We ran r2SCAN on orthorhombic Nb₄SiC₂ in Cmcm, orthorhombic and found that its volume-normalized absorption cross section of a small nanosphere in water (400–700 nm) is 13 μm²/μm³ and its volume-normalized absorption cross section of a small nanosphere in water (700–1350 nm) is 4.1 μm²/μm³.
When AgPd2Se3 in P-3m1 is calculated with r2SCAN, the volume-normalized absorption cross section of a small nanosphere in water (400–700 nm) is 14 μm²/μm³ and the volume-normalized absorption cross section of a small nanosphere in water (700–1350 nm) is 3.6 μm²/μm³.
We ran r2SCAN on tetragonal W₂AlSi in P4mm, tetragonal and found that its volume-normalized absorption cross section of a small nanosphere in water (400–700 nm) is 6.8 μm²/μm³ and its volume-normalized absorption cross section of a small nanosphere in water (700–1350 nm) is 3.3 μm²/μm³.
We ran r2SCAN on TaNiCu2 in Pmmn and found that its volume-normalized absorption cross section of a small nanosphere in water (400–700 nm) is 12 μm²/μm³ and its volume-normalized absorption cross section of a small nanosphere in water (700–1350 nm) is 3.9 μm²/μm³.
We ran r2SCAN on Sc4In in I4/mmm and found that its volume-normalized absorption cross section of a small nanosphere in water (400–700 nm) is 19 μm²/μm³ and its volume-normalized absorption cross section of a small nanosphere in water (700–1350 nm) is 7.1 μm²/μm³.
We ran r2SCAN on hexagonal LaZnSn in P6̄m2, hexagonal and found that its volume-normalized absorption cross section of a small nanosphere in water (400–700 nm) is 13 μm²/μm³ and its volume-normalized absorption cross section of a small nanosphere in water (700–1350 nm) is 4.4 μm²/μm³.
We ran r2SCAN on orthorhombic V₂B₃ in Cmcm, orthorhombic and found that its volume-normalized absorption cross section of a small nanosphere in water (400–700 nm) is 13 μm²/μm³ and its volume-normalized absorption cross section of a small nanosphere in water (700–1350 nm) is 5.5 μm²/μm³.
We ran r2SCAN on rhombohedral Mg₄PtCu₂ in R3̄m, rhombohedral and found that its volume-normalized absorption cross section of a small nanosphere in water (400–700 nm) is 18 μm²/μm³ and its volume-normalized absorption cross section of a small nanosphere in water (700–1350 nm) is 4.2 μm²/μm³.
When orthorhombic Mg₂ZnGa₂ in Amm2, orthorhombic is calculated with r2SCAN, the volume-normalized absorption cross section of a small nanosphere in water (400–700 nm) is 7.0 μm²/μm³ and the volume-normalized absorption cross section of a small nanosphere in water (700–1350 nm) is 2.4 μm²/μm³.
When tetragonal Ca₂Rh₃CuSb₄ in P4̄m2, tetragonal is calculated with r2SCAN, the volume-normalized absorption cross section of a small nanosphere in water (400–700 nm) is 28 μm²/μm³ and the volume-normalized absorption cross section of a small nanosphere in water (700–1350 nm) is 7.4 μm²/μm³.
When orthorhombic KHg₂ in Imma, orthorhombic is calculated with r2SCAN, the volume-normalized absorption cross section of a small nanosphere in water (400–700 nm) is 16 μm²/μm³ and the volume-normalized absorption cross section of a small nanosphere in water (700–1350 nm) is 20 μm²/μm³.
We ran r2SCAN on cubic LaYPt₄ in F4̄3m, cubic and found that its volume-normalized absorption cross section of a small nanosphere in water (400–700 nm) is 13 μm²/μm³ and its volume-normalized absorption cross section of a small nanosphere in water (700–1350 nm) is 4.6 μm²/μm³.